When the dilute limit of Mn doping in Cu3Au-type Ni3Pt is calculated with r2SCAN (remark: it replaces Ni; with a chemical potential of -0.05 eV for the replaced atom), the enthalpy of solution from the pure element is -0.98 eV.
We ran r2SCAN on the dilute limit of Ta doping in B2 PdIn (remark: it replaces In; with a chemical potential of -0.49 eV for the replaced atom) and found that its enthalpy of solution from the pure element is 0.64 eV.